First-principles data

| crystal | space group | case | method | result | experimental value |
|---|---|---|---|---|---|
| TaAl | Cmmm, orthorhombic | - | r2SCAN meta-GGA | E_hull 51 meV per atom; cohesive energy 6.05 eV per atom; electronic density of states at the Fermi level N(EF) 0.33 per eV per atom; unrenormalized Sommerfeld coefficient γ0 1.54 mJ/(mol K²); density ρ 10.43 g/cm^3; formation energy per atom including spin-orbit coupling -0.280 eV per atom | TaAl (phase not stated): formation enthalpy -19.2 kcal/mol (298 K) |
| V2AgTe4 | P3m1, trigonal | - | PBEsol+DMFT | electronic heat capacity coefficient 36.883 mJ/(mol K²) | - |
| VNi14In | P4/mmm | - | r2SCAN meta-GGA | E_hull 59 meV per atom; cohesive energy 4.54 eV per atom; electronic density of states at the Fermi level N(EF) 1.04 per eV per atom; unrenormalized Sommerfeld coefficient γ0 39.2 mJ/(mol K²); density ρ 9.18 g/cm^3 | - |
| Mg2Ni12P7 | P-3 | - | r2SCAN meta-GGA | E_hull 10 meV per atom; cohesive energy 4.52 eV per atom; electronic density of states at the Fermi level N(EF) 0.67 per eV per atom; unrenormalized Sommerfeld coefficient γ0 33.0 mJ/(mol K²); density ρ 6.48 g/cm^3 | - |
| Ta5Tc3 | P4/mmm, tetragonal | - | r2SCAN meta-GGA | E_hull 0.0 meV per atom; cohesive energy 7.80 eV per atom; electronic density of states at the Fermi level N(EF) 0.29 per eV per atom; unrenormalized Sommerfeld coefficient γ0 5.52 mJ/(mol K²); density ρ 15.11 g/cm^3; formation energy per atom including spin-orbit coupling -0.493 eV per atom | - |
| Sc12Ni6Au | Im-3 | - | r2SCAN meta-GGA | E_hull 38 meV per atom; cohesive energy 4.58 eV per atom; electronic density of states at the Fermi level N(EF) 0.92 per eV per atom; unrenormalized Sommerfeld coefficient γ0 41.2 mJ/(mol K²); density ρ 5.07 g/cm^3; formation energy per atom including spin-orbit coupling -0.393 eV per atom | - |
| low-cristobalite AlPO4 | C2221 | - | r2SCAN meta-GGA | heat capacity at constant volume (50 K) 15.6 J/(mol K); heat capacity at constant volume (100 K) 35.4 J/(mol K); heat capacity at constant volume (200 K) 67.8 J/(mol K); heat capacity at constant volume (298 K) 90.0 J/(mol K); heat capacity at constant volume (600 K) 124.8 J/(mol K); heat capacity at constant volume (1000 K) 139.2 J/(mol K) | AlPO4 (berlinite, P3121): heat capacity 93.2 J/(mol K) (single crystal, 298 K) |
| Ta3Ni2(110) surface | I4/mmm, tetragonal | 6.7 Å film | PBEsol+DMFT | electronic heat capacity coefficient 20.260 mJ/(mol K²) | - |
| SrLaAuIn | F-43m | - | r2SCAN meta-GGA | E_hull 93 meV per atom; cohesive energy 3.53 eV per atom; electronic density of states at the Fermi level N(EF) 0.77 per eV per atom; unrenormalized Sommerfeld coefficient γ0 7.28 mJ/(mol K²); density ρ 7.55 g/cm^3; formation energy per atom including spin-orbit coupling -0.648 eV per atom | - |
| Cu2RhI6 | R-3, rhombohedral | - | PBEsol+DMFT | electronic heat capacity coefficient 37.611 mJ/(mol K²) | - |
| Zr4InGeN2 | P-6m2 | - | r2SCAN meta-GGA | E_hull 98 meV per atom; cohesive energy 6.08 eV per atom; electronic density of states at the Fermi level N(EF) 0.41 per eV per atom; unrenormalized Sommerfeld coefficient γ0 7.68 mJ/(mol K²); density ρ 7.22 g/cm^3 | - |
| Cs4ZnSnBi2Te2 | Pccm | - | r2SCAN, harmonic, at constant volume | lattice specific heat at 298 K in the harmonic approximation (r2SCAN) 246 J/(mol K) | - |